| Compound | Symmetry | Functional | Result |
|---|---|---|---|
| ZrS$_2$Cl$_2$ | No. 12 | r²SCAN+rVV10 | monolayer thickness t (top to bottom atomic plane) 3.97 Å; stacking period per layer in the parent crystal 6.15 Å; closest interlayer contact distance 3.47 Å |
| Ge$_2$SeS | No. 11 | r²SCAN+rVV10 | monolayer thickness t (top to bottom atomic plane) 2.60 Å; stacking period per layer in the parent crystal 5.36 Å; closest interlayer contact distance 3.29 Å |
| Ta$_2$HfSe$_6$ | No. 12 | r²SCAN+rVV10 | monolayer thickness t (top to bottom atomic plane) 3.31 Å; relaxation strain of the exfoliated layer 0.0 %; stacking period per layer in the parent crystal 6.26 Å; closest interlayer contact distance 3.65 Å |
| C$_{16}$H$_{12}$CoN$_8$ | No. 2 | r²SCAN+rVV10 | monolayer thickness t (top to bottom atomic plane) 4.90 Å; stacking period per layer in the parent crystal 5.95 Å; closest interlayer contact distance 2.16 Å |